Calculations on rhombohedral Ca7Ge2S6 (space group R-3m) (start: HSE06) with G0W0 from HSE06 yield a minimum direct G0W0 band gap (HSE06 starting point) of 1.98 eV and a minimum direct gap minus fundamental gap (G0W0 on HSE06) of 0.12 eV.

With G0W0 from HSE06, we obtain for rhombohedral AgAlBe2O4 (space group R-3m) (start: HSE06) a minimum direct G0W0 band gap (HSE06 starting point) of 4.47 eV and a minimum direct gap minus fundamental gap (G0W0 on HSE06) of 0.39 eV.

Calculations on monoclinic S6Sb3Y (space group P21/m) with G0W0 from HSE06 yield a minimum direct G0W0 band gap (HSE06 starting point) of 1.97 eV and a minimum direct gap minus fundamental gap (G0W0 on HSE06) of 0.00 eV.